First-principles data

1. LaAlAs$_2$O$_6$ (R-3, rhombohedral): r2SCAN cell volume (hexagonal axes, Z = 3) 377.1 Å³
2. RbSnBr3 (R-3): r²SCAN+rVV10 unit-cell volume (hexagonal axes, 30 atoms) 1225 Å³
3. BaCaPH (R3m, rhombohedral): r²SCAN+rVV10 cell volume V (hexagonal axes, 12 atoms) 316.7 Å³
4. Ag2HgSiS4 (I-42m): r2SCAN volume of the conventional unit cell 358.6 Å³, number of atoms in the cell 16
5. pyrite-type CdSe$_2$: r²SCAN+rVV10 volume of the conventional unit cell (12 atoms) 293.0 Å³
6. NbCuAl (Amm2, orthorhombic): r2SCAN conventional cell volume 348.0 Å³, number of formula units Z 8, volume per atom 14.50 Å³
7. Bi3Sb2Te2 (C2/m): PET-MAD-S 1.6 (machine-learned potential) volume of the conventional unit cell 500.0 Å³, number of formula units Z 2, volume per atom 35.71 Å³
8. Mn$_3$CrSe$_6$ (R-3, rhombohedral): r2SCAN cell volume V (hexagonal axes, 30 atoms) 632.4 Å³